[DFT (r2SCAN)] hexagonal indium bismuthide [P-6m2]: unit cell volume = 59.54 Å³, number of formula units Z = 1
[DFT (r2SCAN)] trigonal Hg3Se2Te [P3m1]: unit cell volume (12 atoms) = 378.5 Å³, volume per atom = 31.54 Å³